Simulation summary

r²SCAN predicts that Ti2InC (space group P63/mmc) (remark: without LO-TO splitting) has a highest zone-center phonon of 632 cm⁻¹.

r2SCAN+rVV10 predicts that the interface between Rh(111) and litharge-type SnO(001) (remark: this method failed its lab check) has a work of separation of 2.25 J/m², a work of adhesion (at most twice the metal's surface energy) of 2.25 J/m² and a contact angle of 99 degrees.

r2SCAN+rVV10 predicts that the Na₃Sb(101̄1)/SrMg₂As₂(101̄1) interface has a work of separation of 0.71 J/m², a shortest distance across of 2.80 Å and an interface dipole of -0.67 eV.

r2SCAN + SOC predicts that orthorhombic FeNi intermetallic (space group Pmma, No. 51) has a magnetic anisotropy energy of 0.044 meV per magnetic atom, a magnetic anisotropy field of 0.84 T, a magnetic hardness parameter of 0.47, a bound on the energy product of 683 kJ/m³ and a spin magnetisation of 1.86 T. Experimentally, FeNi (Fm-3m) has a saturation magnetisation of 1.6 T (300 K, saturation flux density, quasi-static).

r²SCAN gives CaCoRuB2 (space group I-4m2) a formation energy of -0.4 eV per atom.

HSE06 gives a substitutional chlorine impurity at the tellurium site in zinc telluride (remark: the host may rearrange around Cl_Te(-1); shallow levels aren't counted) a lowest stable charge of -1 e.

r²SCAN gives La2Cu3Al (space group P63/mmc) a quadrupole coupling size (Cu) of 5.06 MHz, a highest NQR line (Cu) of 2.59 MHz, a field gradient Vzz (Al) of 0.35 ×10²¹ V/m², a field gradient's asymmetry (Al) of 0.00, a quadrupole coupling size (Al) of 1.24 MHz and a highest NQR line (Al) of 0.372 MHz.

r²SCAN predicts that orthorhombic Ho₂NiSn₆ intermetallic (space group Cmmm, No. 65) has a nearest neighbours (Ni–Sn) of 2.67 Å, a nearest neighbours (Sn–Sn) of 2.93 Å and a nearest neighbours (Ho–Sn) of 3.15 Å.

r2SCAN+U gives tetragonal RaMn₂Cm₂O₇ (space group I4/mmm, No. 139) a formation energy of -2.9 eV per atom.

r²SCAN gives tetragonal Ru₂PtGa₄ intermetallic (space group I4/mmm, No. 139) an interband ε2 (3 eV) of 13 and an interband ε2 (5 eV) of 7.8.

r²SCAN predicts that rhombohedral Zr₃TaN₄ (zirconium tantalum nitride) (space group R3̄m, No. 166) has a states at Fermi level with spin-orbit coupling of 0.34 per eV per atom and a cohesive energy with spin-orbit coupling of 7.13 eV/atom.

r²SCAN predicts that CuGeO3 (space group P-1) has a formation energy of -1.3 eV per atom.

HSE06 predicts that the (110) facet of tetragonal Fe₂PtPdNi₂ intermetallic (space group P4/mmm, No. 123) (7.4 Å thick layer) (remark: doubtful: it includes the strain energy of another functional's geometry) has a surface energy of 1.7 J/m².

r2SCAN+rVV10 predicts that the Y₄C₅(100)/InGa₃N₄(010) [wurtzite (11-20)] interface has a shortest distance across of 2.25 Å and an interface dipole of -0.759 eV.

PBEsol gives ZrMo2NbN4 (space group P4/mmm) (on the lattice of ZrTi2NbN4) a calculated band gap of 0.0 eV.

r2SCAN+U shifted to the HSE06 gap predicts that trigonal Sr₃NiTa₂O₉ (strontium nickel tantalum oxide) (space group P3̄m1, No. 164) has a refractive index at 589 nm (across c) of 2.07 and a refractive index at 589 nm (along c) of 2.06.